MACE-MPA-0 (machine-learned potential) predicts that Cd4MgZn3O8 (P1) has a cell volume (16 atoms) of 231.6 Å³. DFT-LDA predicts that beta-NOTa (No. 14) has a conventional cell volume of 125.1 Å³, a number of formula units Z of 4 and a volume per atom of 10.43 Å³. r2SCAN meta-GGA predicts that CdO₄₀Si₈Zn₁₅ (No. 1) has a cell volume of 878.1 Å³, a number of atoms in the cell of 64 and a volume per atom of 13.72 Å³. DFT (PBEsol) gives Al₂Cu₉Li₅Si₄ (No. 115) a conventional cell volume of 237.4 Å³ and a number of atoms in the cell of 20.